Computed values

With a learned potential, harmonic, at constant volume, on a structure that the potential relaxed and DFT didn't, we obtain for K2Sn2O3 (space group R32) a harmonic heat capacity at 298 K by a learned potential of 153.3 J/(mol K).